MACE-MPA-0 (machine-learned potential) run on cubic TaNb (space group Pm3̄m) finished: cell volume = 36.54 Å³, number of atoms in the cell = 2
MACE-MPA-0 (machine-learned potential) run on tetragonal Sr₂NbSnO₆ (space group I4/m) finished: cell volume V (Z = 2) = 275.0 Å³, volume per atom = 13.75 Å³
PET-OMat-S (machine-learned potential) run on rhombohedral Sc₃Ru₄Zn (space group R3̄m) finished: unit cell volume (hexagonal axes, Z = 3) = 379.6 Å³, volume per atom = 15.82 Å³
hybrid DFT (HSE06) run on CdIn4Sb4S (space group R3m) finished: cell volume V (hexagonal axes, Z = 3) = 999.9 Å³, volume per atom = 33.33 Å³
AM05 run on Ca2Mg3Al (space group R-3m) finished: volume of the unit cell (hexagonal axes) = 464.0 Å³, number of atoms in the cell = 18, volume per atom = 25.78 Å³
hybrid DFT (HSE06) run on CoGa2SSe3 (space group P1) (remark: not the ground state) finished: unit cell volume = 164.7 Å³, number of formula units Z = 1
hybrid DFT (HSE06) run on trigonal CoAs₂O₆ (space group P3̄1m) finished: conventional cell volume (9 atoms) = 89.10 Å³, volume per atom = 9.900 Å³
DFT (r2SCAN) run on tetragonal BaY₂PdO₅ (space group P4/mbm) finished: cell volume V (18 atoms) = 249.5 Å³
DFT (LDA) run on tetragonal K₂AlTlTe₄ (space group I4̄2m) finished: unit-cell volume = 501.0 Å³, number of formula units Z = 2
DFT (r2SCAN) run on tetragonal Pd₃FePt₄ (space group P4/mmm) finished: volume of the unit cell (Z = 1) = 118.5 Å³
DFT (r2SCAN) run on rhombohedral SrHgO₂ (space group R3̄m) finished: cell volume (hexagonal axes) = 242.6 Å³, number of formula units Z = 3
r²SCAN+rVV10+SOC run on Si6H18F2N2Pd (space group C2/m) finished: unit-cell volume = 662.6 Å³, number of formula units Z = 2